Simulation summary

NaAsTe2 in R3m / GGA-PBEsol / volume of the conventional unit cell (hexagonal axes): 340.1 Å³ / number of formula units Z: 3
Mg6Al7 in R-3m / r²SCAN / volume of the conventional unit cell (hexagonal axes, Z = 3): 739.8 Å³
BiSbSe2Br2 in P3m1 / r²SCAN+rVV10 / volume of the conventional unit cell: 184.3 Å³ / number of formula units Z: 1 / volume per atom: 30.71 Å³
one-dimensional long-period superstructure PdCu3 in P4/mmm / r²SCAN / volume of the conventional unit cell: 346.6 Å³ / number of atoms in the cell: 28
Li2BC3N3 in Pmmn / r²SCAN / volume of the conventional unit cell: 262.6 Å³ / number of atoms in the cell: 18
Ni2Mo2Si3Ge in P4mm / AM05 / volume of the conventional unit cell: 101.8 Å³ / number of atoms in the cell: 8 / volume per atom: 12.72 Å³
Cd5HgTe6 in P31m / r²SCAN0 / volume of the conventional unit cell (Z = 1): 417.6 Å³
Sr2Rh2As2N in C2/m / r²SCAN / volume of the conventional unit cell (Z = 2): 278.7 Å³
KNa4SbO5 in C2/m / r²SCAN / volume of the conventional unit cell: 327.1 Å³ / number of formula units Z: 2
GeSeTe in Immm / HSE06+D3(BJ) / volume of the conventional unit cell: 340.1 Å³ / number of atoms in the cell: 12
TaMoCo6 in P-6m2 / r²SCAN / volume of the conventional unit cell (8 atoms): 91.18 Å³
GaAl5Sb6 in C222 / r²SCAN / volume of the conventional unit cell: 704.9 Å³ / number of formula units Z: 2